Simulation summary

GaZnPdSc (F-43m)
functional: DFT-r2SCAN
reflectance (450 nm): 36 %
reflectance (550 nm): 48 %
reflectance (633 nm): 57 %
reflectance (650 nm): 56 %

TaFeSr2O6 (P21/c), (10-1) facet, half a plane of O termination above half a plane of O and O
functional: r²SCAN+U
surface energy: 1.4 J/m2

α-quartz SiO2 (P3221), Al on Si's site next to B on Si's site
functional: PBE0
transition level above valence band (-1/-2): 4.03 eV

L12 MnPt3 (Pm-3m), Ge substituting for Pt, 1 in 24
functional: DFT-PBEsol
substitution energy: -0.5 eV

NbNa2O3F (P4/nmm)
functional: DFT-HSE06
calculated band gap: 3.2 eV

AlAuCe (Pnma)
functional: DFT-r2SCAN
field gradient Vzz (Al): 1.21 ×10²¹ V/m²
field gradient's asymmetry (Al): 0.34
quadrupole coupling size (Al): 4.28 MHz
highest NQR line (Al): 1.26 MHz

NiIn2 (Fm-3m), on the lattice of AuIn2
functional: PBEsol+DMFT
largest lasting moment of a d shell in the paramagnet: 0.082 μB
largest instantaneous moment of a d shell: 0.974 μB
mass enhancement of the quasiparticles: 1.288

In4Sc5Y (P4/mmm)
functional: DFT-r2SCAN
magnetic moment: 0.0 μB/atom

barium tetrapolyphosphate (Ba3P4O13) (P-1), (2-10) facet, O termination above O (out of 3 O), 2 O (out of 3 O) and 3 O
functional: DFT-r2SCAN
outer atoms move out from slab middle (O): 0.06 Å

ordered In0.25Al0.75P (P-43m), carriers: holes
functional: a thermal average over PBEsol's bands (fitted to HSE06's, with spin-orbit coupling)
holes' conductivity mass on HSE06's bands: 0.747 mₑ

Na2RbH2F (I4/mmm)
functional: optB88-vdW
hole mass (harmonic mean over directions): 1.101 m_e

carbon dioxide (CO2) (R-3c), at a pressure of 1 GPa
functional: rVV10
median energy of the optical transitions: 8.918 eV